Calculated properties

Task: estimate the r2SCAN meta-GGA result for K2CdPt2O6 [#12].
Answer: nearest-neighbour bond length d(Pt–O) 2.05 Å, nearest-neighbour bond length d(Cd–O) 2.26 Å and nearest-neighbour bond length d(K–O) 2.65 Å

Q: What does r2SCAN meta-GGA give for Li4Ce3YSe8 [R-3m]?
A: The nearest-neighbour bond length d(Li–Se) is 2.88 Å, the nearest-neighbour bond length d(Y–Se) is 2.89 Å and the nearest-neighbour bond length d(Ce–Se) is 2.96 Å.

Task: estimate the r2SCAN meta-GGA result for MoCoSi [#11].
Answer: nearest-neighbour bond length d(Co–Si) 2.25 Å and nearest-neighbour bond length d(Mo–Si) 2.45 Å

Q: What does r2SCAN+rVV10 give for C5H9N3S [#2]?
A: The nearest-neighbour bond length d(H–N) is 1.01 Å, the nearest-neighbour bond length d(C–H) is 1.09 Å, the nearest-neighbour bond length d(C–N) is 1.29 Å and the nearest-neighbour bond length d(C–S) is 1.70 Å.

Q: What does r2SCAN+U give for double perovskite Ba2CoWO6?
A: The nearest-neighbour bond length d(W–O) is 1.93 Å, the nearest-neighbour bond length d(Co–O) is 2.13 Å and the nearest-neighbour bond length d(Ba–O) is 2.87 Å.

Task: estimate the r2SCAN+rVV10 result for CsSrHoCl6 [#149].
Answer: nearest-neighbour bond length d(Ho–Cl) 2.63 Å, nearest-neighbour bond length d(Sr–Cl) 2.88 Å and nearest-neighbour bond length d(Cs–Cl) 3.43 Å

Q: What does r2SCAN+rVV10 give for KNaPb2Br6 [#146]?
A: The nearest-neighbour bond length d(Na–Br) is 2.95 Å, the nearest-neighbour bond length d(Pb–Br) is 2.99 Å and the nearest-neighbour bond length d(K–Br) is 3.16 Å.

Q: What does r2SCAN meta-GGA give for Li4MoO5 [#2]?
A: The nearest-neighbour bond length d(Mo–O) is 1.81 Å and the nearest-neighbour bond length d(Li–O) is 2.00 Å.

Task: estimate the r2SCAN meta-GGA result for Cr2BeB2 [#127].
Answer: NN B–B separation 1.74 Å, nearest-neighbour bond length d(Be–B) 2.12 Å and nearest-neighbour bond length d(Cr–B) 2.13 Å

Task: estimate the r2SCAN+rVV10 result for Sn3SbTe2 [#107].
Answer: nearest-neighbour bond length d(Sn–Sb) 3.01 Å and nearest-neighbour bond length d(Sn–Te) 3.03 Å

Task: estimate the r2SCAN meta-GGA result for Y2MgPdO6 [#14].
Answer: nearest-neighbour bond length d(Pd–O) 2.00 Å, nearest-neighbour bond length d(Mg–O) 2.04 Å and nearest-neighbour bond length d(Y–O) 2.24 Å

Task: estimate the r2SCAN+rVV10 result for NdGdH2Cl4 [#187].
Answer: nearest-neighbour bond length d(Gd–H) 2.22 Å, nearest-neighbour bond length d(Nd–H) 2.22 Å, nearest-neighbour bond length d(Gd–Cl) 2.82 Å and nearest-neighbour bond length d(Nd–Cl) 2.86 Å